Computed values

Within r2SCAN with HSE06's shift, non-crystalline Si₀.₈₈Al₀.₀₇B₀.₀₅O₁.₉₄ (remark: a learned potential made the glass) is found to have a computed E_Tauc of 7.71 eV and a refractive index at 633 nm of 1.464.